DFT (r2SCAN) run on orthorhombic Ca13Ni2Zn3 (space group No. 71) finished: net moment per formula unit = 0.00 μB